tetragonal Hf5CN4 (I4/m)
functional: r²SCAN
bulk modulus: 274 GPa

tetragonal Ba2SrCu2HgO6 (P4/mmm)
functional: r2SCAN+U
sizes of spin moments (with spin-orbit coupling, Cu): 0.55 μB

tetragonal Pd4Cu (I4/mmm)
functional: GGA-PBEsol
volume: 13.9 Å³ per atom

triclinic C2BrNO (P-1), pressurized to 4.5 GPa
functional: LDA
volume: 13.7 Å³ per atom

rhombohedral ordered Hf0.75Ti0.25Al2 (R3m), niobium replacing titanium, substitution level 1/4
functional: optB88-vdW
density of states within about 0.4 eV of the Fermi level: 0.429 states/eV per atom

C12H8FN2O2V (P-1)
functional: r2SCAN + spin-orbit coupling
valence spin splitting: 0.00 meV
valence spin splitting coefficient α: 0.00 eV Å
conduction spin splitting: 0.00 meV
conduction spin splitting coefficient α: 0.00 eV Å

RhNiCu4 (P4/mmm), (110) surface, 3.6 Å film
functional: PBEsol+SOC
calculated band gap: 0.00 eV

ZrMoSi (Pnma)
functional: r²SCAN
elastic constant (C11): 317 GPa
elastic constant (C12): 159 GPa
elastic constant (C13): 97.8 GPa
elastic constant (C22): 259 GPa
elastic constant (C23): 120 GPa
elastic constant (C33): 362 GPa

CaRh4In (F-43m)
functional: r²SCAN
states at the Fermi level per eV per atom of its element (Ca 3d): 0.17
states at the Fermi level per eV per atom of its element (Rh 4d): 0.93
states at the Fermi level per eV per atom of its element (In 5s): 0.12
states at the Fermi level per eV per atom of its element (In 5p): 0.088

Pd2AuIn (Fm-3m)
functional: r²SCAN
interband ε2 (0.5 eV): 31
interband ε2 (0.75 eV): 19
interband ε2 (1 eV): 6.7
interband ε2 (1.25 eV): 4.0
interband ε2 (1.5 eV): 6.5
interband ε2 (2 eV): 9.1

TiTa2VC3 (R3m)
functional: HSE
density of states within about 0.2 eV of the Fermi level: 0.517 states/eV per atom

orthorhombic SrIrIn2 (Cmcm)
functional: optB88-vdW
density of states within about 0.2 eV of the Fermi level: 0.507 states/eV per atom